PtRhMg4Si2 in P-6m2; PBEsol + spin-orbit coupling; phonon energy below which half of the resistivity at 77 K lies: 14 meV